Simulation summary

Crystal	Symmetry	Theory	Result
TbGa	Cmcm	r2SCAN	elastic constant (C11) 113 GPa; elastic constant (C12) 44.8 GPa; elastic constant (C13) 53.2 GPa; elastic constant (C22) 137 GPa; elastic constant (C23) 37.2 GPa; elastic constant (C33) 126 GPa
MgIr2Sn2	Pmmn	r2SCAN	elastic constant (C44) 61.6 GPa; elastic constant (C55) 75.2 GPa; elastic constant (C66) 60.2 GPa
Bi2NiO6	Pnnm	r²SCAN+U	elastic constant (C11) 105 GPa; elastic constant (C12) 68.9 GPa; elastic constant (C13) 84.9 GPa; elastic constant (C22) 249 GPa; elastic constant (C23) 84.5 GPa; elastic constant (C33) 217 GPa
Sc2W2C3	C2/m	r2SCAN	elastic constant (C11) 301 GPa; elastic constant (C12) 84.4 GPa; elastic constant (C13) 156 GPa; elastic constant (C22) 346 GPa; elastic constant (C23) 84.4 GPa; elastic constant (C33) 447 GPa